{"formula": "Ge5SeS4", "sg": "C2/m", "xc": "r2SCAN", "band centre from the Fermi level (filled shells, S 3p) [eV]": -4.37}
{"formula": "Ba2Rh2GeSi", "sg": "P4mm", "xc": "HSE06", "calculated band gap [eV]": 0.00}
{"formula": "NbZrSi2As2", "sg": "P4mm", "xc": "PBEsol", "lowest optical phonon at the zone centre (negative if imaginary) [cm⁻¹]": 110.1, "resistivity from phonons at 300 K (in the basal plane) [μΩ cm]": 15.44, "resistivity from phonons at 300 K (along c) [μΩ cm]": 66.44, "electron-phonon coupling constant λ": 0.244, "electrons' mean free path at 300 K [nm]": 11.83}
{"formula": "ZnCdS2", "sg": "P3m1", "xc": "r2SCAN", "elastic constant (C11) [GPa]": 95.2, "elastic constant (C12) [GPa]": 50.9, "elastic constant (C13) [GPa]": 46.0, "elastic constant (C33) [GPa]": 127, "elastic constant (C44) [GPa]": 19.4, "elastic constant (C14) [GPa]": 0.2}
{"formula": "SrNiHf2O6", "sg": "Pmn21", "xc": "r²SCAN+U", "remark": "the magnetic order is undecided", "net moment [μB/atom]": 0.00}
{"formula": "Zn2MnBa2As2O2", "sg": "I4/mmm", "case": "+0.5% biaxial strain in the (001) plane", "xc": "PET-OMat-S (machine-learned potential)", "lowest optical phonon at the zone centre (negative if imaginary) [cm⁻¹]": 49.53}
{"formula": "Te6O11Cl2", "sg": "Cmcm", "case": "Br on O's site", "xc": "the study of a defect in DD-RSH-CAM (with r²SCAN+rVV10's lattice and size correction)", "defect's donor level by DD-RSH-CAM, below the conduction-band bottom [eV]": 2.26, "defect's acceptor level by DD-RSH-CAM, above the valence-band top [eV]": 2.84, "defect's deepest level by DD-RSH-CAM, from the nearer band edge [eV]": 2.26}
{"formula": "Mg2CaAs2", "sg": "P-3m1", "xc": "r2SCAN", "calculated least direct gap [eV]": 2.34}
{"formula": "InN(0001)A (P63mc) with a MgCl2(0001) (P-3m1) overlayer", "xc": "r²SCAN+rVV10", "work of separation [J/m²]": 0.0700, "shortest distance across [Å]": 2.08}
{"formula": "interfacial P occupying an Ge-or-Si site in the C49-TiSi2(010)/Si0.5Ge0.5(001) contact", "case": "1.62×10¹⁴ per cm²", "xc": "HSE06", "remark": "the reference site may not be converged; an idealized interface; the same calculation in r2SCAN failed its lab check", "segregation energy (from the interior of Si0.5Ge0.5) [eV]": -1.81, "segregation energy (from the interior of C49-TiSi2) [eV]": -1.08, "partition energy (inside C49-TiSi2 less inside Si0.5Ge0.5) [eV]": -0.73}
{"formula": "Ga5AgSc3", "sg": "P-62m", "xc": "r2SCAN", "field gradient Vzz (Sc) [×10²¹ V/m²]": -2.42, "field gradient's asymmetry (Sc)": 0.32, "quadrupole coupling size (Sc) [MHz]": 12.9, "highest NQR line (Sc) [MHz]": 2.72, "field gradient Vzz (Ag) [×10²¹ V/m²]": -1.34, "field gradient's asymmetry (Ag)": 0.00}
{"formula": "Cs2KMoF6", "sg": "Fm-3m", "xc": "GW (G0W0@r²SCAN)", "calculated band gap [eV]": 5.96}
{"formula": "Ba2YGaTe5", "sg": "Cmc21", "case": "Ba vacancy, site 4a at 0 0.13 0.36", "xc": "r²SCAN+rVV10 with HSE06 band edges", "remark": "further charges may be stable", "transition level above valence band (+2/0) [eV]": 0.28, "transition level below conduction band (+2/0) [eV]": 0.80, "transition level above valence band (-1/-2) [eV]": 0.60, "transition level below conduction band (-1/-2) [eV]": 0.48}
{"formula": "CuGePS", "sg": "R3m", "case": "Al at the Ge position, in the growth that favours it most", "xc": "r²SCAN with HSE06 band edges", "formation energy with Fermi level in mid gap [eV]": 0.71}
{"formula": "CuPO4", "sg": "Pnma", "xc": "r2SCAN", "mean Bader charge (Cu) [e]": 1.44, "mean Bader charge (P) [e]": 3.87, "mean Bader charge (O) [e]": -1.33}
{"formula": "HfGeSi2O8", "sg": "Immm", "xc": "PBEsol", "transverse speed of sound in a polycrystal [km/s]": 4.612, "elastic Debye temperature [K]": 723.2}
{"formula": "K2AlF5·H2O", "sg": "Cmcm", "case": "F vacancy, site 8e at 0.2 0 0, in the growth that favours it most", "xc": "r²SCAN with HSE06 band edges", "formation energy with Fermi level at valence band top (charge +1) [eV]": -2.73, "formation energy with Fermi level at valence band top (charge 0) [eV]": 3.63, "formation energy with Fermi level at valence band top (charge -1) [eV]": 11.09}
{"formula": "Cs2Li2US4", "sg": "C2/m", "xc": "r²SCAN+rVV10", "sizes of spin moments (with spin-orbit coupling, U) [μB]": 1.77, "net spin moment (with spin-orbit coupling) [μB per formula unit]": 1.87}
{"formula": "ZnCdSe2", "sg": "P-4m2", "case": "(001) surface plane, outermost layer a half-occupied layer of Cd, subsurface Se", "xc": "r²SCAN+rVV10", "tensile surface stress averaged over directions [N/m]": 0.1}
{"formula": "RuTa3B7", "sg": "Cmcm", "xc": "r2SCAN", "interband ε2 (3 eV)": 16, "interband ε2 (5 eV)": 9.1}
{"formula": "Sc2Ni2Rh4C", "sg": "I4/mmm", "xc": "r2SCAN", "electrons per atom (filled shells, Sc 3d)": 1.8, "band centre from the Fermi level (filled shells, Sc 3d) [eV]": -2.59, "electrons per atom (filled shells, Ni 3d)": 8.7, "band centre from the Fermi level (filled shells, Ni 3d) [eV]": -1.95, "electrons per atom (filled shells, Rh 4d)": 8.2, "band centre from the Fermi level (filled shells, Rh 4d) [eV]": -2.75}
{"formula": "Mo4BiCs5O16", "sg": "C2/c", "xc": "r2SCAN", "nearest neighbours (Mo–O) [Å]": 1.74, "nearest neighbours (Bi–O) [Å]": 2.20, "nearest neighbours (Cs–O) [Å]": 2.88}
{"formula": "GaBaPO", "sg": "P3m1", "xc": "r2SCAN", "rms displacement along one axis at 298 K (Ba) [Å]": 0.114, "rms displacement along one axis at 298 K (Ga) [Å]": 0.094, "rms displacement along one axis at 298 K (P) [Å]": 0.093, "rms displacement along one axis at 298 K (O) [Å]": 0.112}
{"formula": "Cd4Se3S", "sg": "Pmn21", "case": "Se-on-Cd antisite defect, site 2a at 0 0.83 0.48, in the growth that favours it most", "xc": "r²SCAN+rVV10 with HSE06 band edges", "remark": "further charges may be stable", "formation energy with Fermi level in mid gap [eV]": 1.51}